First-principles data

compound & space group & case & functional & remark & result \\
\hline
Al$_{5}$LiIr$_{6}$ & Cmmm & - & DFT-r2SCAN & - & E$_{form}$ -1.00 eV per atom \\
Ir$_{4}$Sc$_{2}$Mg$_{2}$B & I4/mmm & - & PET-OMat-S (machine-learned potential) & without LO-TO splitting & maximum zone-center phonon frequency (no LO-TO splitting) 678 cm-1 \\
U$_{3}$RbO$_{9}$ & Cmmm & - & r²SCAN+U & - & computed bandgap energy 1.46 eV \\
Ti$_{5}$PtO$_{12}$ & P2$_{1}$2$_{1}$2 & - & DFT-HSE06 & - & computed bandgap energy 2.83 eV \\
InSc$_{3}$S$_{6}$ & R3 & temperature: 300, mass of: In, mass: 45.0 & Boltzmann equation in r²SCAN, with In's mass set to 45 & - & off-diagonal share of the phonon thermal conductivity at 300 K from r2SCAN Boltzmann transport with one atomic species assigned a different mass 8.52 %; four-phonon scattering fraction for heat-carrying modes at 300 K from the Boltzmann transport equation with r2SCAN and an altered atomic mass for one element 6.2 %; phonon MFP at 50% κ$_{L}$ accumulation at 300 K from the r2SCAN BTE with the atomic mass of one element modified 30.2 nm; a-axis lattice thermal conductivity κ$_{lat}$ at 300 K with mass substitution on one element (r2SCAN, phonon BTE) 3.89 W m⁻¹ K⁻¹; b-direction κ$_{ph}$ at 300 K from the Peierls–Boltzmann equation at the r²SCAN level, with one element assigned a different atomic mass 3.89 W m⁻¹ K⁻¹; r²SCAN Boltzmann transport lattice thermal conductivity κ$_{lat}$ along c at 300 K with an artificial mass for one element 4.88 W m⁻¹ K⁻¹ \\
IrSi/Si(110) metal-semiconductor junction, with H segregation & - & - & DFT-r2SCAN & - & interfacial energy 1.14 J m-2 \\
BiMg$_{2}$SrSb & P3m1 & Sb-121 Mossbauer data & r²SCAN+rVV10 & - & isomer shift at Sb nuclei (InSb standard) 1.54 mm/s; Sb Mössbauer quadrupole coupling constant e²qQ 0.39 mm/s; electric field gradient V$_{zz}$ at Sb -0.89 ×10²¹ V/m²; asymmetry parameter of the electric field gradient at Sb 0.00 \\
L12 NbRh$_{3}$(100)/cubic Si(100) & - & - & r²SCAN+rVV10 & - & shortest nearest-neighbour distance across the interface 2.33 Å; interface dipole (ID) -0.54 eV \\
enargite-type Cu$_{3}$SbS$_{4}$ & - & - & DFT-r2SCAN & - & √⟨u²⟩ per Cartesian component for Cu at 0 K 0.053 Å; √⟨u²⟩ per Cartesian component for Sb at 0 K 0.038 Å; √⟨u²⟩ per Cartesian component for S at 0 K 0.052 Å \\
Fe2Co & P4/mmm & - & DFT-r2SCAN & - & average volume of iron atoms by Bader partitioning 11.3 Å3; average volume of cobalt atoms by Bader partitioning 11.9 Å3 \\
Ta$_{2}$BaNa$_{2}$O$_{7}$ & I4/mmm & - & DFT-r2SCAN & - & average partial charge on sodium by Bader partitioning 0.90 e; average partial charge on barium by Bader partitioning 1.58 e; average partial charge on tantalum by Bader partitioning 2.98 e; average partial charge on oxygen by Bader partitioning -1.33 e \\
Ga$_{2}$CuTe$_{4}$ & P$\bar{4}$2m & - & DFT-r2SCAN & - & cell volume per atom 29.5 Å³ per atom \\